C11H12ClNO4S in P-1 was studied in r2SCAN+rVV10, where its nitrogen 2p occupation number per atom equals 3.4, its occupied N 2p band center relative to the valence band maximum equals -5.34 eV, its sulfur 3p occupation number per atom equals 1.6, its occupied S 3p band center relative to the valence band maximum equals -7.86 eV, its chlorine 3p occupation number per atom equals 5.1 and its occupied Cl 3p band center relative to the valence band maximum equals -3.88 eV.